Computed values

At the r2SCAN+rVV10 level, Na5BaBr7 (space group Cmcm) shows a field gradient Vzz (Ba) of 4.68 ×10²¹ V/m², a field gradient's asymmetry (Ba) of 0.54, a quadrupole coupling size (Ba) of 26.7 MHz and a highest NQR line (Ba) of 14.0 MHz. According to r2SCAN + SOC, p-type conduction in Te₂O₃F₂ (space group No. 2) has a Seebeck coefficient at 900 K (doping 1e+18 per cm³) of 789 μV/K, a Seebeck coefficient at 900 K (doping 1e+19 per cm³) of 591 μV/K, a Seebeck coefficient at 900 K (doping 1e+20 per cm³) of 393 μV/K and a Seebeck coefficient at 900 K (doping 1e+21 per cm³) of 193 μV/K. At the r2SCAN with HSE06 band edges level, the 4H-SiC(0001̄)–molybdenum interface (remark: this method failed its lab check) shows an electron barrier of 1.05 eV and a hole barrier of 2.08 eV. Measurements on Mo on SiC (4H) find a Schottky barrier for electrons of 1.01 eV (lowest reported, ideality factor 1.045). Measurements on Mo on SiC (6H) find a Schottky barrier for holes of 1.6 eV (300 K, p-type, I-V). According to r2SCAN+rVV10, C₁₂H₉Cl₂NO₄ (space group No. 2) has a nearest neighbours (C–Cl) of 1.72 Å. According to LDA, TiAl3-type Pd₃In (-3% [100] uniaxial strain) has a calculated band gap of 0.0 eV. At the r²SCAN level, MgIrB (space group No. 187) shows a volume of 14 Å³ per atom. At the r²SCAN level, CrMnAu₂ (space group No. 119) shows a sizes of spin moments (with spin-orbit coupling, Cr) of 3.68 μB, a sizes of spin moments (with spin-orbit coupling, Mn) of 4.09 μB and a net spin moment (with spin-orbit coupling) of 0.14 μB per formula unit. According to r²SCAN, YNi₂GeP (space group No. 107) has a mean Bader charge (Y) of 1.73 e, a mean Bader charge (Ni) of -0.19 e, a mean Bader charge (Ge) of -0.41 e and a mean Bader charge (P) of -0.92 e. At the GGA-PBEsol level, L12 CrPt3 (space group Pm-3m) shows an orbital moment of the most magnetic element of 0.140 μB. At the r²SCAN level, CuV₂Se₄ (space group No. 6) shows a states at the Fermi level per eV per atom of its element (Cu 3d) of 0.26, a states at the Fermi level per eV per atom of its element (V 3d) of 0.96 and a states at the Fermi level per eV per atom of its element (Se 4p) of 0.22. At the MACE-MPA-0 (machine-learned potential) level, V₄Cr (space group No. 166) shows a volume of 13 Å³ per atom. According to MACE-MPA-0 (machine-learned potential), CaMg3La2Ni4 (space group C222) has a shear modulus (Hill average) of 22.20 GPa, a Young's modulus (Hill average) of 58.92 GPa, a Poisson's ratio (Hill average) of 0.327, a longitudinal speed of sound in a polycrystal of 4.179 km/s, a transverse speed of sound in a polycrystal of 2.120 km/s and an elastic Debye temperature of 256.3 K. At the r²SCAN level, CaCu₂Si (space group No. 63) shows a states at the Fermi level of 0.41 per eV per atom. At the r²SCAN level, HfTa₂Ga₄ (space group No. 139) (remark: metallic, and in good metals electrons carry most of the heat) shows a bulk over shear modulus of 1.77, a longitudinal sound speed of 4.84 km/s, a transverse sound speed of 2.75 km/s, a mean sound speed of 3.05 km/s, a Debye temperature of 355 K and a minimum lattice thermal conductivity of 0.88 W/(m K). At the r²SCAN level, MnAg₂AuS₄ (space group No. 121) ((001)-plane biaxial strain: -0.5%) shows a lattice constant a of 5.630 Å, a lattice constant c of 10.88 Å, a density of 5.739 g/cm³, a mean distance to the nearest neighbour of 2.308 Å, a shortest distance from Mn to its first shell of neighbours of 2.200 Å and a longest distance from Mn to its first shell of neighbours of 2.200 Å. According to r2SCAN+rVV10, BaZnCl₄ (space group No. 60) (300 K) has a frequency below which heat is carried in 100 nm grains (50%) of 33 cm-1 and a frequency below which heat is carried in 100 nm grains (90%) of 99 cm-1. According to r2SCAN + SOC, Ba₈Bi₄OF₂ (space group No. 139) (remark: The undoped crystal's own electrons and holes change the coefficient by 10 μV/K or more up to 10¹⁹ per cm³ at 300 K, up to 10¹⁹ at 600 K and up to 10²⁰ at 900 K, and the second set's often at heavier doping and lower temperature too. Those values hang on the gap, and on giving electrons and holes the same relaxation time. r2SCAN usually makes a gap too narrow. HSE06 gives these bands a gap of 0.38 eV) has a undoped Seebeck coefficient (300 K) of 70 μV/K, a undoped Seebeck coefficient (600 K) of 58 μV/K and a undoped Seebeck coefficient (900 K) of 42 μV/K. At the r2SCAN+U level, Lu₂VO₅ (space group No. 11) shows a formation energy of -3.4 eV per atom. At the r²SCAN level, K2Al2Sb2O7 (space group P-3m1) (at 300 K) shows a median speed (heat carriers along the worst direction) of 1.8 km/s. According to r²SCAN, Ba₃CuIn₂ (space group No. 15) has a states at the Fermi level of 0.75 per eV per atom. According to HSE, C on O's site next to Zr on Ga's site in beta-Ga2O3 (space group C2/m) (remark: shallow levels aren't counted) has a lowest stable charge of -1 e. At the r²SCAN level, SrNiF₆ (space group No. 166) shows an energy above hull of 0.0 meV/atom, a cohesive energy of 4.21 eV/atom and a density of 4.48 g/cm³. According to HSE06 + SOC, electrons in SrCaTeSe (space group R3m) has a Seebeck coefficient at 900 K (doping 1e+18 per cm³) of -626 μV/K, a Seebeck coefficient at 900 K (doping 1e+19 per cm³) of -428 μV/K, a Seebeck coefficient at 900 K (doping 1e+20 per cm³) of -236 μV/K and a Seebeck coefficient at 900 K (doping 1e+21 per cm³) of -83 μV/K. At the r2SCAN+rVV10 level, double perovskite Cs₂AgInBr₆ (space group No. 225) shows an energy above hull of 0.0 meV/atom, a cohesive energy of 3.00 eV/atom and a density of 4.88 g/cm³. According to HSE, Ba2CuO2Cl (space group R-3m) has a calculated least direct gap of 3.89 eV and a calculated band gap with spin-orbit coupling of 3.88 eV. At the r2SCAN+U level, Ca2MnVO7 (space group Cm) shows an elastic constant (C44) of 46.3 GPa, an elastic constant (C55) of 44.2 GPa, an elastic constant (C66) of 31.0 GPa, an elastic constant (C15) of -5.4 GPa, an elastic constant (C25) of 23.1 GPa and an elastic constant (C35) of 6.0 GPa. According to r²SCAN, MgZrAg₂ (space group No. 123) has an electrons per atom (filled shells, Zr 4d) of 3.2, a band centre from the Fermi level (filled shells, Zr 4d) of -1.69 eV, an electrons per atom (filled shells, Ag 4d) of 9.8 and a band centre from the Fermi level (filled shells, Ag 4d) of -5.27 eV. At the r2SCAN + SOC level, conduction electrons in KAl(BH₄)₄ (space group No. 70) shows a highest power factor over relaxation time (300 K) of 14 ×10¹⁰ W/(m K² s), a highest power factor over relaxation time (600 K) of 31 ×10¹⁰ W/(m K² s) and a highest power factor over relaxation time (900 K) of 40 ×10¹⁰ W/(m K² s). According to r2SCAN+U, Na₂CuMgF₆ (space group No. 14) has a field gradient Vzz (Na) of -0.60 ×10²¹ V/m², a field gradient's asymmetry (Na) of 0.42, a quadrupole coupling size (Na) of 1.51 MHz, a highest NQR line (Na) of 0.778 MHz, a field gradient Vzz (Cu) of 30.3 ×10²¹ V/m² and a field gradient's asymmetry (Cu) of 0.03. At the r2SCAN+rVV10 level, C₁₃H₉N₃O₅ (space group No. 4) shows a distance to the next valence band of 0.00 eV. According to r2SCAN+rVV10, RhIrBi₆ (space group No. 12) has a formation energy of -0.1 eV per atom. At the r²SCAN level, ScTaGe (space group P4/nmm) shows a states at the Fermi level per eV per atom of its element (Sc 3d) of 0.69, a states at the Fermi level per eV per atom of its element (Ta 5d) of 0.48, a states at the Fermi level per eV per atom of its element (Ge 4s) of 0.006 and a states at the Fermi level per eV per atom of its element (Ge 4p) of 0.070.